La2Pd4Ga3Sn (P-4m2)
functional: r²SCAN
intraband plasma frequency: 4.22 eV
rms Fermi velocity ⟨v_F²⟩^(1/2): 4.92 ×10⁵ m/s
product of resistivity and mean free path: 14.7 ×10⁻¹⁶ Ω m²
ħω_p,min: 2.98 eV
plasma frequency along the direction where it is highest: 4.72 eV
ρλ along the most favorable axis: 11.6 ×10⁻¹⁶ Ω m²

a-Zr₁₁.₉La₄.₄Te₁₇.₇O₆₅.₉
functional: r2SCAN+rVV10
remark: a learned potential made the glass
mass per unit volume: 5.47 g/cm3

Lu2Zn17 (R-3m)
functional: r²SCAN
spectral width of the hyperbolic regime: 0.00 eV
⟨ε_2^inter⟩ (800–2500 nm): 52

CrNi₄Pt₇ (P1̄)
functional: r²SCAN
g(E_F): 0.95 per eV per atom